[r2SCAN+U+rVV10] monoclinic Br2 Cl4 In2 Ti1 (space group C2/m, #12): unit-cell volume = 483.5 Å³, number of atoms in the cell = 18, volume per atom = 26.86 Å³
[DFT-HSE06] Cs2NiBr5 (space group P4/mmm): unit-cell volume = 307.9 Å³, number of atoms in the cell = 8
[DFT-PBE] LaRu4P12 (space group Im-3): unit-cell volume = 532.1 Å³, number of atoms in the cell = 34
[DFT-r2SCAN] Ca2Al3Ge (space group Cm): unit-cell volume = 264.5 Å³, number of formula units Z = 2, volume per atom = 22.04 Å³
[DFT-r2SCAN] pyrargyrite (Ag3SbS3) (space group R3c, #161): unit-cell volume (hexagonal axes, Z = 6) = 958.4 Å³
[DFT-PBEsol] tetragonal Ca1 Ce1 La1 Zn1 (space group I4/mmm, #139): unit-cell volume = 482.7 Å³, number of formula units Z = 4, volume per atom = 30.17 Å³
[DFT-PBEsol] ScNi (space group Pm-3m): unit-cell volume = 30.48 Å³, number of formula units Z = 1
[DFT-PBEsol] trigonal Al3 Ni1 Pt1 (space group P3m1, #156): unit-cell volume = 73.71 Å³, number of formula units Z = 1, volume per atom = 14.74 Å³
[DFT-PBE] rhombohedral B3 La2 Ni17 (space group R-3m, #166): unit-cell volume (hexagonal axes, 66 atoms) = 811.8 Å³
[r2SCAN-L] orthorhombic Au3 F2 S1 (space group Immm, #71): unit-cell volume = 207.9 Å³, number of formula units Z = 2
[PET-OMat-S (machine-learned potential)] tetragonal Al1 In1 Sc1 Zr1 (space group I4/mmm, #139): unit-cell volume = 333.7 Å³, number of atoms in the cell = 16
[DFT-PBEsol] t-HfO2: unit-cell volume = 65.38 Å³, number of atoms in the cell = 6